{"formula": "AmS2O9", "sg": "P-1", "xc": "r2SCAN shifted to the HSE06 gap", "refractive index at 589 nm (at 9° from b)": 1.74, "refractive index at 589 nm (at 40° from a)": 1.83, "refractive index at 589 nm (at 49° from c)": 1.91}
{"formula": "Zn2MgBaBr8", "sg": "P-3", "xc": "r2SCAN+rVV10 shifted to the HSE06 gap", "refractive index at 589 nm (across c)": 1.96, "refractive index at 589 nm (along c)": 1.94}
{"formula": "Pb2SeBr2", "sg": "R-3m", "xc": "r2SCAN shifted to the HSE06 gap + spin-orbit coupling", "refractive index at 589 nm (across c)": 3.48, "refractive index at 589 nm (along c)": 3.28}
{"formula": "NbTaLi2Se4", "sg": "P-6m2", "xc": "r2SCAN shifted to the HSE06 gap", "refractive index at 589 nm (across c)": 4.92, "refractive index at 589 nm (along c)": 3.42}
{"formula": "EuRb3F7", "sg": "Cm", "xc": "r2SCAN shifted to the HSE06 gap", "refractive index at 589 nm (at 10° from c)": 1.05, "refractive index at 589 nm (at 46° from a)": 1.40, "refractive index at 589 nm (along b)": 1.68}
{"formula": "C7H10BrNO4S", "sg": "P-1", "xc": "r2SCAN+rVV10 shifted to the HSE06 gap", "refractive index at 589 nm (at 45° from a)": 1.56, "refractive index at 589 nm (at 22° from b)": 1.79, "refractive index at 589 nm (at 39° from c)": 1.87}
{"formula": "TaSnNiO6", "sg": "P4_2nm", "xc": "r2SCAN+U shifted to the HSE06 gap", "refractive index at 589 nm (across c)": 2.64, "refractive index at 589 nm (along c)": 2.06}
{"formula": "CoCu2YSr2O7", "sg": "Fmmm", "xc": "r2SCAN+U shifted to the HSE06 gap", "refractive index at 589 nm (along a)": 2.47, "refractive index at 589 nm (along b)": 2.45, "refractive index at 589 nm (along c)": 2.11}
{"formula": "K5CuO5C", "sg": "Aem2", "xc": "r2SCAN shifted to the HSE06 gap", "refractive index at 589 nm (along a)": 1.67, "refractive index at 589 nm (along b)": 1.68, "refractive index at 589 nm (along c)": 1.65}
{"formula": "Tc2CaO8", "sg": "P-3m1", "xc": "r2SCAN+rVV10 shifted to the HSE06 gap", "refractive index at 589 nm (across c)": 2.10, "refractive index at 589 nm (along c)": 2.11}
{"formula": "GaLa3OS5", "sg": "Pnma", "xc": "r2SCAN shifted to the HSE06 gap", "refractive index at 589 nm (along a)": 2.66, "refractive index at 589 nm (along b)": 2.65, "refractive index at 589 nm (along c)": 2.64}
{"formula": "Y2BaS4", "sg": "Cmcm", "xc": "r2SCAN+rVV10 shifted to the HSE06 gap", "refractive index at 589 nm (along a)": 2.49, "refractive index at 589 nm (along b)": 2.46, "refractive index at 589 nm (along c)": 2.46}
{"formula": "AlInS3", "sg": "Cmc2_1", "xc": "r2SCAN+rVV10 shifted to the HSE06 gap", "refractive index at 589 nm (along a)": 2.50, "refractive index at 589 nm (along b)": 2.45, "refractive index at 589 nm (along c)": 2.53}
{"formula": "ZnRbIBr2", "sg": "P2_1/m", "xc": "r2SCAN+rVV10 shifted to the HSE06 gap", "refractive index at 589 nm (along b)": 1.80, "refractive index at 589 nm (along c)": 1.83, "refractive index at 589 nm (perpendicular to the bc plane)": 1.90}
{"formula": "Mg2CrI6", "sg": "C2/m", "xc": "r2SCAN+U+rVV10 shifted to the HSE06 gap", "refractive index at 589 nm (at 19° from c)": 2.05, "refractive index at 589 nm (at 21° from a)": 2.15, "refractive index at 589 nm (along b)": 2.17}
{"formula": "La4O4S3", "sg": "Amm2", "xc": "r2SCAN shifted to the HSE06 gap", "refractive index at 589 nm (along a)": 2.64, "refractive index at 589 nm (along b)": 2.26, "refractive index at 589 nm (along c)": 2.19}
{"formula": "HoLiO2", "sg": "P2_1/c", "xc": "r2SCAN shifted to the HSE06 gap", "refractive index at 589 nm (along b)": 1.84, "refractive index at 589 nm (at 47° from a)": 1.84, "refractive index at 589 nm (at 18° from c)": 1.86}
{"formula": "BiSb3Se6", "sg": "P2_1/m", "xc": "r2SCAN+rVV10 shifted to the HSE06 gap", "refractive index at 589 nm (at 10° from c)": 4.48, "refractive index at 589 nm (nearly perpendicular to the bc plane)": 5.20, "refractive index at 589 nm (along b)": 5.47}
{"formula": "PuAgBr4", "sg": "C2/m", "xc": "r2SCAN+rVV10 shifted to the HSE06 gap", "refractive index at 589 nm (along a)": 1.93, "refractive index at 589 nm (along b)": 2.01, "refractive index at 589 nm (nearly perpendicular to the ab plane)": 2.01}
{"formula": "CsCo2PuBr8", "sg": "R-3", "xc": "r2SCAN+U+rVV10 shifted to the HSE06 gap", "refractive index at 589 nm (across c)": 1.83, "refractive index at 589 nm (along c)": 1.86}
{"formula": "K2O2Cl2", "sg": "P-3m1", "xc": "r2SCAN+rVV10 shifted to the HSE06 gap", "refractive index at 589 nm (across c)": 1.54, "refractive index at 589 nm (along c)": 1.59}
{"formula": "USr2Se4", "sg": "Pbam", "xc": "r2SCAN+rVV10 shifted to the HSE06 gap", "refractive index at 589 nm (along a)": 2.34, "refractive index at 589 nm (along b)": 2.37, "refractive index at 589 nm (along c)": 2.46}
{"formula": "Li2Mn(HPO4)(PO4)", "sg": "P21", "xc": "r2SCAN+U shifted to the HSE06 gap", "refractive index at 589 nm (along b)": 1.72, "refractive index at 589 nm (at 5° from c)": 1.75, "refractive index at 589 nm (nearly perpendicular to the bc plane)": 1.79}
{"formula": "ZnSr2O2BrCl", "sg": "I4mm", "xc": "r2SCAN shifted to the HSE06 gap", "refractive index at 589 nm (across c)": 1.90, "refractive index at 589 nm (along c)": 1.91}